C$_4$Cd$_3$N$_8$Zn (space group R$\bar{3}$m, #166) was studied in PET-OMAD-S (machine-learned potential), where its unit cell volume (hexagonal axes) equals 594.3 Å³ and its number of atoms in the cell equals 48.
F$_3$HgTl (space group Pm$\bar{3}$m, #221) was studied in MS1, where its unit cell volume equals 95.74 Å³ and its number of atoms in the cell equals 5.
CaGe$_2$MnNi (space group P4/nmm, #129) was studied in r²SCAN, where its unit cell volume equals 175.4 Å³ and its number of atoms in the cell equals 10.
Within r²SCAN, GaLiN$_4$Sr$_2$Zn$_2$ (space group P2$_1$/m, #11) is found to have a unit cell volume of 264.6 Å³, a number of formula units Z of 2 and a volume per atom of 13.23 Å³.
Ti$_3$W$_{13}$ (space group Pm$\bar{3}$m, #221) was studied in r²SCAN, where its unit cell volume (Z = 1) equals 252.6 Å³ and its volume per atom equals 15.79 Å³.
FePt3Co2 (space group Pmmm) was studied in EAM (force field), where its unit cell volume equals 154.4 Å³ and its number of atoms in the cell equals 12.
Within r²SCAN, W8Ru (space group I4/mmm) is found to have a unit cell volume of 282.8 Å³ and a number of formula units Z of 2.
Co$_3$Fe$_2$Ni$_3$ (space group P$\bar{4}$m2, #115) was studied in EAM (force field), where its unit cell volume equals 89.42 Å³ and its number of formula units Z equals 1.
Within r²SCAN+rVV10, Y2CuO4 (space group Cmce) is found to have a unit cell volume (Z = 4) of 346.1 Å³.
As$_2$Bi$_2$Tl (space group R$\bar{3}$m, #166) was studied in rev-vdW-DF2, where its unit cell volume (hexagonal axes, Z = 3) equals 415.1 Å³.
Within r²SCAN, Al$_2$O$_6$ScY (space group R32, #155) is found to have a unit cell volume (hexagonal axes) of 293.1 Å³ and a number of atoms in the cell of 30.
BrCeO (space group P6$_3$/mmc, #194) was studied in r²SCAN+rVV10, where its unit cell volume (6 atoms) equals 128.7 Å³ and its volume per atom equals 21.45 Å³.
zinc-blende boron monophosphide (space group F$\bar{4}$3m, #216) was studied in GGA-PBEsol, where its unit cell volume (8 atoms) equals 92.50 Å³.
CsN$_2$V (space group Fd$\bar{3}$m, #227) was studied in GGA-PBEsol, where its unit cell volume (Z = 8) equals 567.8 Å³.
B$_2$Ir$_3$Pa (space group P6/mmm, #191) was studied in GGA-PBEsol, where its unit cell volume equals 79.68 Å³, its number of atoms in the cell equals 6 and its volume per atom equals 13.28 Å³.
CInPt$_3$ (space group Pm$\bar{3}$m, #221) was studied in GGA-PBEsol, where its unit cell volume (Z = 1) equals 74.00 Å³ and its volume per atom equals 14.80 Å³.